Pd2As (Cmc21) by r2SCAN+rVV10 → total magnetic moment per atom 0.00 μ_B/atom
TaC(100) on a tetragonal MoO2(001) substrate by r2SCAN+rVV10 → work of separation (WoS) 1.75 J/m², shortest film–substrate distance 2.01 Å, contact potential difference -0.885 eV
arsenic dioxide (AsO2) (P-1, #2), temperature: 300 K by r2SCAN+rVV10 → κph ∥ a 7.1 W/m-K, lattice thermal conductivity along the b axis 3.1 W/m-K, lattice thermal conductivity along [001] 9.0 W/m-K
B3 zinc(II) oxide by r2SCAN+rVV10 → mass per unit volume 5.78 g/cm3, energy above the convex hull of competing phases 9 meV atom⁻¹, cohesive energy (E_coh) 3.92 eV atom⁻¹; vs experiment: ZnO (P63mc): density = 5.6 g/cm³ (pigment), cohesive energy = 174 kcal/mol (four-coordinate structure)